First-principles data

* Ca₃Mg₃Zn₂ (space group P6̄2m): r2SCAN Ca-3d N(E_F) per eV per Ca atom 0.78, Zn-3d N(E_F) per eV per Zn atom 0.005
* Fr₃Cu₂Br₇ (space group I4/mmm): r²SCAN+rVV10 Cu-3d N(E_F) per eV per Cu atom 0.54, Br-4p N(E_F) per eV per Br atom 0.24
* VSnSb (space group Fddd): r2SCAN V-3d N(E_F) per eV per V atom 1.19, Sn-5s N(E_F) per eV per Sn atom 0.017, Sn-5p N(E_F) per eV per Sn atom 0.18, Sb-5s N(E_F) per eV per Sb atom 0.031, Sb-5p N(E_F) per eV per Sb atom 0.14
* AuSb2 (space group Pa-3): r2SCAN Au-5d N(E_F) per eV per Au atom 0.16, Sb-5s N(E_F) per eV per Sb atom 0.066, Sb-5p N(E_F) per eV per Sb atom 0.45